{"formula": "Pm-3m BaMoO3(111) on Pnma SrCO3(100)", "xc": "r²SCAN+rVV10", "minimum interfacial distance [Å]": 2.23, "interface dipole [eV]": 1.74}
{"formula": "CrHoTeO6", "sg": "P-31c, no. 163", "case": "temp. 300 K", "xc": "r²SCAN+U", "phonon frequency below which 50% of the heat is carried for a grain size of 100 nm [cm-1]": 91, "phonon frequency below which 90% of the heat is carried for a grain size of 100 nm [cm-1]": 318}
{"formula": "CdHgCsF6", "sg": "C2/m, no. 12", "xc": "r²SCAN", "average volume per atom [A^3/atom]": 19}
{"formula": "magnesium orthotellurate", "sg": "R3, no. 146", "xc": "r²SCAN", "calculated band gap [eV]": 4.0}
{"formula": "NiCoB2", "sg": "Amm2, no. 38", "case": "external pressure of 8 GPa", "xc": "HSE06", "average volume per atom [A^3/atom]": 7}
{"formula": "VHf2Te6", "sg": "C2/m, no. 12", "case": "two-dimensional (2D) nanosheet, 2-layer", "xc": "PBEsol+DMFT", "largest screened d-shell local moment in the paramagnetic phase [μB]": 1.864, "largest unscreened (instantaneous) d-shell local moment [μB]": 2.437, "quasiparticle mass renormalisation": 2.658}
{"formula": "alpha-trimagnesium diarsenide", "xc": "r²SCAN+rVV10", "ΔH_f [eV per atom]": -0.8, "lab value": "formation enthalpy = -421 kJ/mol (cubic)"}
{"formula": "Mo3Ta", "sg": "Cmcm, no. 63", "xc": "r²SCAN", "ΔH_f [eV per atom]": -0.1}